Simulation summary

1. KIO3 (space group R3c): r²SCAN, for one domain at 0 K size of the longitudinal piezoelectric coefficient d along c 72.9 pC/N